First-principles data

HSE06 hybrid DFT run on Ga3AlO6 [P-1], (010) surface, ending in 2 O over GaAlO2, from the bulk band edges finished: surface electron affinity = 3.29 eV
r2SCAN meta-GGA run on Cu2Cr3SnS8 [R-3m], temperature: 600 K finished: cubic forces at classical thermal displacements percent of harmonic = 25, four phonon percent of heat carrying phonons scattering = 12, tunnelling percent of conductivity = 4
r2SCAN meta-GGA run on Ba(BF4)2 (barium tetrafluoroborate) [C2/m] finished: rms displacement along one axis at 0 K (Ba) = 0.041 Å, rms displacement along one axis at 0 K (B) = 0.058 Å, rms displacement along one axis at 0 K (F) = 0.072 Å
r2SCAN+rVV10 run on Mg2InBi2 [P21/m] finished: mean Bader basin volume (Mg) = 7.9 Å³, mean Bader basin volume (In) = 28.8 Å³, mean Bader basin volume (Bi) = 46.9 Å³
r2SCAN meta-GGA run on Sc4AgZn [P4/mmm], (110) surface, film thickness 6.9 Å finished: density of states within about 0.2 eV of the Fermi level = 1.294 states/eV per atom
HSE06 + spin-orbit coupling run on sphene (calcium titanosilicate) [C2/c], electron carriers finished: Seebeck coefficient at 900 K (doping 1e+18 per cm³) = -816 μV/K, Seebeck coefficient at 900 K (doping 1e+19 per cm³) = -618 μV/K, Seebeck coefficient at 900 K (doping 1e+20 per cm³) = -420 μV/K, Seebeck coefficient at 900 K (doping 1e+21 per cm³) = -227 μV/K
r2SCAN meta-GGA run on AlB3N4 [P-43m] finished: lowest optical phonon at the zone centre (negative if imaginary) = 473.0 cm⁻¹, mean lattice thermal conductivity at 300 K = 135.3 W/(m K), mean lattice thermal conductivity at 300 K with a single isotope of each element = 143.2 W/(m K)
HSE06 hybrid DFT run on GaAl3BAs5 [R3m] finished: energy of formation = -0.35 eV per atom
r2SCAN+rVV10 run on C20H12CuN2O4 [C2/c] finished: layer net moment = 1 μB per formula unit, layer thickness between outermost nuclei = 10.21 Å, layer spacing in the crystal = 5.69 Å, shortest contact between layers = 2.11 Å
r2SCAN+rVV10 run on SbSe2 [R-3m] finished: plasma frequency = 3.28 eV, rms Fermi velocity = 4.22 ×10⁵ m/s, resistivity times mean free path = 21.3 ×10⁻¹⁶ Ω m², lowest plasma frequency = 1.85 eV, highest plasma frequency = 3.80 eV, resistivity times mean free path along best axis = 16.3 ×10⁻¹⁶ Ω m²
r2SCAN meta-GGA run on In4GaP3As2 [Imm2], +2% biaxial strain in the (001) plane, other dimensions held finished: energy relative to the unstrained cell = 8.840 meV/atom, mean in-plane stress, positive in tension = 2.698 GPa
HSE06 hybrid DFT run on Zr4Zn3In [P4/mmm] finished: density of states within about 0.2 eV of the Fermi level = 0.611 states/eV per atom
r2SCAN+rVV10 run on cubic PbS (100) on a cubic PbSe (100) substrate finished: work of separation = 0.72 J/m², shortest distance across = 2.99 Å, interface dipole = 0.04 eV
r2SCAN+rVV10 run on Ni3PtTe8 [C2/m] finished: energy of formation = -0.28 eV per atom
HSE06 + spin-orbit coupling run on TiGe2O6 [C2/c], positive charge carriers (holes) finished: highest power factor over relaxation time (300 K) = 14 ×10¹⁰ W/(m K² s), highest power factor over relaxation time (600 K) = 20 ×10¹⁰ W/(m K² s), highest power factor over relaxation time (900 K) = 21 ×10¹⁰ W/(m K² s)
r2SCAN+rVV10 with HSE06 band edges run on 1T-PdTe2 (0001) on top of cubic BaSnO3 (100) (remark: this method failed a lab check: a barrier's change between two metals on one substrate) finished: electron barrier = 0.761 eV, hole barrier = 1.82 eV